First-principles data

[LAK] hexagonal TiNbB4 (space group P6/mmm, hexagonal): volume of the conventional unit cell (6 atoms) = 54.60 Å³
[r2SCAN+rVV10] Cs3BiSe3 (space group P213): cell volume V (28 atoms) = 1171 Å³, volume per atom = 41.82 Å³
[r²SCAN] orthorhombic Cs2ZnTe2 (space group Ibam, orthorhombic): volume of the conventional unit cell (Z = 4) = 867.8 Å³, volume per atom = 43.39 Å³
[r2SCAN+rVV10] cubic perovskite AgNiF3 (space group Pm-3m, cubic): unit cell volume (Z = 1) = 60.10 Å³
[r2SCAN+rVV10] K2ZnSnBr6 (space group R3): unit cell volume (hexagonal axes) = 1064 Å³, number of atoms in the cell = 30
[r2SCAN+rVV10] monoclinic Sc4GeTe4 (space group C2/m, monoclinic): volume of the conventional unit cell (Z = 2) = 477.5 Å³
[PET-OMat-S (machine-learned potential)] rhombohedral InAl4Sb4As (space group R3m, rhombohedral): unit-cell volume (hexagonal axes) = 900.0 Å³, number of formula units Z = 3
[GGA-PBEsol] Ti7MoN8 (space group Fm-3m): unit cell volume (Z = 4) = 598.4 Å³
[GGA-PBE] orthorhombic ordered Ba0.5Ca0.5H2 (space group Pmn21, orthorhombic): unit cell volume = 185.2 Å³, number of atoms in the cell = 12, volume per atom = 15.43 Å³
[PET-MAD-S 1.6 (machine-learned potential)] tetragonal CsNa2TaS4 (space group I-42m, tetragonal): cell volume V = 472.8 Å³, number of formula units Z = 2
[GGA-PBEsol] tetragonal LaMn2Ge2 (space group I4/mmm, tetragonal): cell volume V = 174.8 Å³, number of atoms in the cell = 10
[PET-OMAD-S (machine-learned potential)] orthorhombic Re2MoO9 (space group Cmmm, orthorhombic): unit-cell volume = 350.8 Å³, number of atoms in the cell = 24, volume per atom = 14.62 Å³